Computed values

MgPdInSb3 in Cm / r2SCAN+rVV10 / formation energy -0.34 eV/atom
sinoite (disilicon dinitride oxide), arsenic at the silicon position (As_{Si}) / r2SCAN with HSE06 band edges (remark: further charges may be stable) / transition level above valence band (+1/-1) 3.62 eV / transition level below conduction band (+1/-1) 2.99 eV / transition level above valence band (-1/-3) 5.63 eV / transition level below conduction band (-1/-3) 0.98 eV